Computed values

CoGa2 [P4/mmm] was studied in PBEsol+DMFT, where its maximum dynamically screened moment of a d shell in the paramagnetic state equals 0.129 μB, its largest instantaneous d-shell magnetic moment equals 1.368 μB and its m*/m$_{band}$ equals 1.247.
manganese thiogallate [I-4, No. 82] was studied in PBEsol+DMFT, where its maximum dynamically screened moment of a d shell in the paramagnetic state equals 4.802 μB and its largest instantaneous d-shell magnetic moment equals 4.823 μB.
CrP2 [P63/mmc] was studied in PBEsol+DMFT, where its maximum dynamically screened moment of a d shell in the paramagnetic state equals 0.049 μB and its largest instantaneous d-shell magnetic moment equals 1.913 μB.
Hf$_{2}$Ni$_{2}$AlAs [I-42d, No. 122] was studied in PBEsol+DMFT, where its maximum dynamically screened moment of a d shell in the paramagnetic state equals 0.027 μB and its largest instantaneous d-shell magnetic moment equals 1.013 μB.
Within PBEsol+DMFT, NiZn$_{2}$O$_{4}$ [Imma, No. 74] (-0.75% (010) biaxial strain) is found to have a maximum dynamically screened moment of a d shell in the paramagnetic state of 0.304 μB, a largest instantaneous d-shell magnetic moment of 1.233 μB and a m*/m$_{band}$ of 1.257.
Within PBEsol+DMFT, Fe$_{4}$CoAl$_{2}$ [R-3m, No. 166] (constrained to the Fe$_{4}$CoGa$_{2}$ lattice) is found to have a maximum dynamically screened moment of a d shell in the paramagnetic state of 1.888 μB and a largest instantaneous d-shell magnetic moment of 2.372 μB.
Within PBEsol+DMFT, a (11-20) slab of PdAuSnBi [P3m1, No. 156] (8.6 Å thick film) is found to have a maximum dynamically screened moment of a d shell in the paramagnetic state of 0.016 μB, a largest instantaneous d-shell magnetic moment of 0.699 μB and a m*/m$_{band}$ of 1.005.
Within PBEsol+DMFT, a neutral Ni vacancy (site 3 of 3) in Ni7Sn [P-6m2] (24-atom cell) is found to have a maximum dynamically screened moment of a d shell in the paramagnetic state of 0.392 μB and a largest instantaneous d-shell magnetic moment of 1.050 μB.
MnCo$_{4}$Ni [P2/m, No. 10] was studied in PBEsol+DMFT, where its maximum dynamically screened moment of a d shell in the paramagnetic state equals 3.296 μB and its largest instantaneous d-shell magnetic moment equals 3.515 μB.
LiCaCoH6 [F-43m] (-2% biaxial strain in the (110) plane) was studied in PBEsol+DMFT, where its maximum dynamically screened moment of a d shell in the paramagnetic state equals 0.026 μB and its largest instantaneous d-shell magnetic moment equals 1.182 μB.
LiMnPO$_{5}$ [P-1, No. 2] was studied in PBEsol+DMFT, where its maximum dynamically screened moment of a d shell in the paramagnetic state equals 2.893 μB and its largest instantaneous d-shell magnetic moment equals 3.092 μB.
Within PBEsol+DMFT, FeGa3 [P42/mnm] is found to have a maximum dynamically screened moment of a d shell in the paramagnetic state of 0.078 μB and a largest instantaneous d-shell magnetic moment of 1.638 μB.